Crystal & Symmetry & Functional & Effective mass of holes in the a–b plane [m₀] \\
\hline
trigonal Rb$_3$Nd(BO$_3$)$_2$ & P$\bar{3}$m1 & r2SCAN & 1.8 \\